LaPd4Al (Cmmm) by r2SCAN => shortest Pd–Al bond length 2.60 Å, shortest La–Pd bond length 2.97 Å
TlMnNpCl₆ (#163) by r2SCAN+U+rVV10 => effective mass of conduction electrons within the a–b plane 47 m0
GeVO₄ (#82) by r2SCAN+U shifted to the HSE06 gap => long-wavelength refractive index 1.71, ε_inf 2.92, refractive index at a wavelength of 589 nm 1.76, long-wavelength Δn 0.002, Δn at 589 nm 0.003, Abbe number 17
ordered PbGe₀.₂₅Sn₀.₇₅ (#35) by PET-MAD-S 1.6 (machine-learned potential) => average volume per atom 37 Å3/atom
C₉H₆FeO₈ (#2), at 0.5 GPa by PET-MAD-S 1.6+D3(BJ) (machine-learned potential) (remark: without LO-TO splitting) => highest phonon wavenumber at q = 0 (without LO–TO splitting) 3178 1/cm
Pd₁₂Ga₃Sb (#123) by r2SCAN => principal EFG component V_zz at the Sb site 2.65 ×10²¹ V/m², asymmetry parameter η of the Sb EFG tensor 0.00, magnitude of e²qQ/h at the Sb site 34.8 MHz, highest nuclear quadrupole resonance frequency of antimony 10.4 MHz
HfSiO₄ (#141), +3% biaxial strain in the (001) plane by HSE06+BSE => electron–hole binding energy of the lowest direct excitonic state 1.085 eV, photon energy of the first optically allowed exciton resonance 6.127 eV, refractive index at 589 nm including excitonic effects 2.015
BaV₁₃O₁₈ (#1) by HSE06 => largest magnitude of the magnetisation integrated over one V-centred atomic sphere 2.02 Bohr magnetons
Hf2TiO3 (P-62m) by HSE06 => mass per unit volume 10.63 g cm⁻³, formation energy with respect to competing phases 162 meV per atom
Ag₆SiO₄(SeO₄) (#141) by r2SCAN => real dielectric function ε_1(633 nm) 6.0, ε_2 at 633 nm 0.74
NaLa₂AgSe₄ (#10) by r2SCAN+rVV10 => mean Bader basin volume V_Bader of Na 9.3 Å3, mean Bader basin volume V_Bader of Ag 21.4 Å3, mean Bader basin volume V_Bader of La 21.8 Å3, mean Bader basin volume V_Bader of Se 34.8 Å3
Ga₄Bi₂AsSb (#156) by HSE06 => calculated VBM–CBM gap 0.0 eV
RhAsSe (Pmn21) by r2SCAN => average volume per atom 18 Å3/atom
MgV4O10 (P-1), (01-1) surface by r2SCAN+U => energy change upon H₂O adsorption on a metal or metalloid ion -1.16 eV, energy change upon CO adsorption on a metal or metalloid ion -0.50 eV, ΔΔE_ads(CO − H₂O) at a metal/metalloid ion site 0.65 eV
NiAlCrO₄ (#76) by HSE06 => largest magnitude of the magnetisation integrated over one Cr-centred atomic sphere 2.46 Bohr magnetons, largest magnitude of the magnetisation integrated over one Ni-centred atomic sphere 1.68 Bohr magnetons
In₂Al₅Sb₆As (#160), -1.5% biaxial strain in the (0001) plane by r2SCAN-L => average volume per atom 29 Å3/atom
CaIr(BO₃)₂ (#148) by r2SCAN => average frequency weighted by the Ca partial VDOS 215 1/cm, average frequency weighted by the Ir partial VDOS 195 1/cm, average frequency weighted by the B partial VDOS 871 1/cm, average frequency weighted by the O partial VDOS 516 1/cm
Ag2Cr3TaS8 (P2221) by r2SCAN (remark: metallic, and in good metals electrons carry most of the heat) => Pugh ratio (K/G) 3.09, longitudinal wave velocity 4.84 km s⁻¹, transverse elastic wave velocity v_t 2.30 km s⁻¹, average elastic wave velocity v_m 2.59 km s⁻¹, characteristic Debye temperature Θ 287 K, minimum lattice thermal conductivity κ_min 0.73 W m⁻¹ K⁻¹
ordered InP₀.₄Sb₀.₆ (#71) by HSE06 => calculated VBM–CBM gap 0.0 eV
BaSiTeSe2 (Pnma) by HSE06 => calculated VBM–CBM gap 2.1 eV
film of TiN(100) on CaF₂(110) by r2SCAN+rVV10 => smallest cross-interface atomic separation 2.12 Å, interface dipole barrier 1.36 eV
LaSb (#123) by r2SCAN+rVV10 => imaginary part of the interband dielectric function at 0.5 eV 35, imaginary part of the interband dielectric function at 0.75 eV 25, imaginary part of the interband dielectric function at 1 eV 23, imaginary part of the interband dielectric function at 1.25 eV 12, imaginary part of the interband dielectric function at 1.5 eV 13, imaginary part of the interband dielectric function at 2 eV 16
thoreaulite (SnTa₂O₆) by r2SCAN shifted to the HSE06 gap => long-wavelength refractive index 2.30, ε_inf 5.31, refractive index at a wavelength of 589 nm 2.41, long-wavelength Δn 0.146, Δn at 589 nm 0.182, Abbe number 15; vs experiment: refractive index 2.499 (at 589 nm, greatest principal value)
La2Zn4GeSi3 (P-4m2) by r2SCAN => DOS(E_F) 0.26 per eV per atom
Sn₂GePb₂ (#166) by MS2 => calculated VBM–CBM gap 0.0 eV
amorphous Si₁₆Sb₈Se₇₆ (at.%) by a learned potential (remark: the network and its density may be an artifact of the potential) => ρ_mass 3.861 g cm⁻³, total atomic number density 31.317 atoms/nm³
Ti2TaW2C5 (R-3m) by r2SCAN => net spin moment 0.0 μ_B/atom
CoSn₂ (#140), -1.5% uniaxial strain along [110] by r2SCAN => min. optical phonon freq. at Γ (imag. as negative) 99.08 1/cm
La4Pd3Au5 (Pm) by r2SCAN => average partial charge on lanthanum by Bader partitioning 1.59 e, average partial charge on palladium by Bader partitioning -0.78 e, average partial charge on gold by Bader partitioning -0.80 e
Nb₂AlSn₃ (#43) by PET-MAD-S 1.6 (machine-learned potential) => min. optical phonon freq. at Γ (imag. as negative) 34.33 1/cm
substitutional Ge on the Ga site at the Au(001)/GaAs(001) interface, 1.56×10¹⁴ per cm² by HSE06 (remark: an idealized interface; the same calculation in r2SCAN failed its lab check on Si and Ge) => ΔE (substituting for Ga in bulk GaAs, relative to the main interface site) 0.99 eV, relative energy ΔE at the substitutional Ga site in the third atomic layer of GaAs (main interface site taken as zero) 0.26 eV, impurity energy on the Ga sublattice in the first atomic plane of GaAs, referenced to the principal interfacial site 0.00 eV
RbZn₄(BO₃)₃ (#13), O vacancy, site 4g at 0.04 0.25 0.89 by DD-RSH-CAM (remark: further charges may be stable) => transition level (2+/0) above E_v 4.04 eV, transition level (2+/0) below E_c 3.26 eV